Simulation summary

r²SCAN predicts that Zr2MnPd (space group P4/mmm) has a shear modulus of 42.7 GPa, a Young's modulus of 113 GPa, a Poisson ratio of 0.33, a density of 7.66 g/cm³, a hydrostatic bulk modulus of 108 GPa and a universal anisotropy index of 1.3.
r²SCAN gives Ti2NiAl (space group I4/mmm) a colour CIELAB (L*) of 76, a colour CIELAB (a*) of 0.00, a colour CIELAB (b*) of -3 and a colour CIELAB (C*) of 3.
r²SCAN gives Ti2Fe3Ir (space group P6_3/mmc) a volume of 13.9 Å³/atom.
r2SCAN+rVV10 gives La4Sb3 (space group I-43d) (remark: without LO-TO splitting) a highest zone-center phonon of 145 cm-1.
r2SCAN+rVV10 predicts that Ba3Ni2Sb4 (space group C2/m) has an electrons per atom (filled shells, Sb 5p) of 4.2 and a band centre from the Fermi level (filled shells, Sb 5p) of -2.48 eV.
HSE06 predicts that Pb2MgSe2Te (space group Immm) has a formation energy of -0.74 eV/atom.
r²SCAN predicts that La2Ni2GeP (space group P-6m2) has a mean Bader charge (La) of 1.54 e, a mean Bader charge (Ni) of -0.45 e, a mean Bader charge (Ge) of -0.92 e and a mean Bader charge (P) of -1.26 e.
r²SCAN gives MnPtPd2 (space group P4/mmm) a volume of 14.9 Å³/atom.
r²SCAN predicts that Sc3Pd2Si3 (space group Cmcm) has a states at the Fermi level of 0.38 per eV per atom.
r2SCAN with HSE06 band edges predicts that Zn vacancy in AgZn3InS5 (space group P1) (site 1a at 0.5 0.34 0.01) (remark: further charges may be stable) has an emission width at 300 K (electron capture at charge -1) of 0.30 eV.
r²SCAN predicts that LaCuSn2 (space group Cmcm) has a states at the Fermi level per eV per atom of its element (La 5d) of 0.38, a states at the Fermi level per eV per atom of its element (La 4f) of 0.096, a states at the Fermi level per eV per atom of its element (Cu 3d) of 0.053, a states at the Fermi level per eV per atom of its element (Sn 5s) of 0.044 and a states at the Fermi level per eV per atom of its element (Sn 5p) of 0.17.
r2SCAN+rVV10 predicts that NaTi4Te8 (space group R-3m) has a formation energy of -0.86 eV/atom.
r²SCAN gives Sc2Rh4Ir2C (space group I4/mmm) a field gradient Vzz (C) of -0.78 ×10²¹ V/m² and a field gradient's asymmetry (C) of 0.00.
r2SCAN+rVV10 gives Tl3Ce2YS6 (space group C2/m) a formation energy of -1.69 eV/atom.
r2SCAN + spin-orbit coupling predicts that WCoB (space group Pnma) (remark: The undoped crystal's own electrons and holes change the coefficient by 10 μV/K or more up to 10²¹ per cm³ at 300 K, up to 10²¹ at 600 K and up to 10²¹ at 900 K, and the second set's often at heavier doping and lower temperature too. Those values, of which some even have their sign reversed, hang on the overlap, and on giving electrons and holes the same relaxation time. r2SCAN can close a real gap. HSE06 gives these bands no gap) has a undoped conductivity over relaxation time (a, 300 K) of 46 ×10¹⁸ per Ω m s, a undoped conductivity over relaxation time (a, 600 K) of 52 ×10¹⁸ per Ω m s, a undoped conductivity over relaxation time (a, 900 K) of 60 ×10¹⁸ per Ω m s, a undoped conductivity over relaxation time (b, 300 K) of 99 ×10¹⁸ per Ω m s, a undoped conductivity over relaxation time (b, 600 K) of 100 ×10¹⁸ per Ω m s and a undoped conductivity over relaxation time (b, 900 K) of 110 ×10¹⁸ per Ω m s.
r²SCAN predicts that Mg2Ag3Ge (space group P6_3/mmc) has a formation energy of -0.08 eV/atom.
r²SCAN gives MoNi3Pd3 (space group P6_3/m) a quadrupole coupling size (Ni) of 10.0 MHz, a highest NQR line (Ni) of 5.68 MHz, a field gradient Vzz (Pd) of 6.85 ×10²¹ V/m², a field gradient's asymmetry (Pd) of 0.01, a quadrupole coupling size (Pd) of 109 MHz and a highest NQR line (Pd) of 32.8 MHz.
r²SCAN predicts that Ti2CrNi (space group Fm-3m) has a states at the Fermi level per eV per atom of its element (Ti 3d) of 0.40, a states at the Fermi level per eV per atom of its element (Cr 3d) of 0.51 and a states at the Fermi level per eV per atom of its element (Ni 3d) of 0.45.
HSE06 predicts that CuPuH2Cl8 (space group P-1) has a computed least direct gap of 2.78 eV.
PBEsol predicts that SrMgCuF8 (space group Cm) has a mean distance from Mg to its 6 nearest neighbours of 2.123 Å and a mean distance from Sr to its 6 nearest neighbours of 2.460 Å.
r2SCAN+rVV10 predicts that Am(NO3)(SO4)·3H2O (space group P2_1/m) has an electrons per atom (filled shells, Am 5f) of 6.1, a band centre from the valence band top (filled shells, Am 5f) of -0.52 eV, an electrons per atom (filled shells, S 3p) of 1.2, a band centre from the valence band top (filled shells, S 3p) of -7.67 eV, an electrons per atom (filled shells, O 2p) of 4.7 and a band centre from the valence band top (filled shells, O 2p) of -4.81 eV.
r²SCAN predicts that the (110) surface of Pr5GeSi2 (space group I4/mcm) (half a layer of Pr termination above Si) has a work function of 3.17 eV.
r2SCAN+rVV10 with HSE06 band edges predicts that Au(001) on La2SiO5(−101) (X1 oxyorthosilicate structure) has an electron barrier of 3.47 eV.
HSE06 gives CsGdZnO3 (space group Cmcm) a computed band gap of 4.38 eV.
r2SCAN+rVV10 with HSE06 band edges predicts that AlAs(100) grown on GaAs(100), lattice match 2 has a valence offset (film less substrate) of -0.61 eV. Experiment gives the interface of GaAs with AlAs a valence band offset of 0.45 eV (in size, film, (100) face, grown by MBE).
r²SCAN gives MnFeAlSi (space group Pmmm) a plasma frequency of 3.24 eV, a rms Fermi velocity of 4.00 ×10⁵ m/s, a resistivity times mean free path of 19.6 ×10⁻¹⁶ Ω m², a lowest plasma frequency of 2.95 eV, a highest plasma frequency of 3.52 eV and a resistivity times mean free path along best axis of 15.9 ×10⁻¹⁶ Ω m².
r²SCAN predicts that the (013) surface of Cu2ZrF8 (space group I222) (F termination above F and F) has a moment within spheres of topmost atoms (Cu) of 0.76 μB.
r²SCAN predicts that Sr4Cu(AsO4)3 (space group I-42d) has a volume of 15.5 Å³/atom.
HSE06 predicts that Ca2MnRuO6 (space group C2/m) has a computed least direct gap of 1.39 eV.
r²SCAN gives ErCuIn (space group P-62m) a volume of 20.3 Å³/atom.
r2SCAN with HSE06 band edges predicts that promethium replacing silver (PmAg) in AgTaS3 (space group Cmcm) (remark: further charges may be stable; 4f levels left out) has a transition level above valence band (+2/+1) of 0.28 eV, a transition level below conduction band (+2/+1) of 0.11 eV, a transition level above valence band (+1/0) of 0.36 eV and a transition level below conduction band (+1/0) of 0.03 eV.
r2SCAN + spin-orbit coupling predicts that holes in CdZnSe2 (space group P3m1) has a Seebeck coefficient at 900 K (doping 1e+18 per cm³) of 657 μV/K, a Seebeck coefficient at 900 K (doping 1e+19 per cm³) of 464 μV/K, a Seebeck coefficient at 900 K (doping 1e+20 per cm³) of 277 μV/K and a Seebeck coefficient at 900 K (doping 1e+21 per cm³) of 125 μV/K.